Computed values

According to DFT-r2SCAN, CV3Zr in Pnma has a mean interband ε2 from 800 to 2500 nm of 41.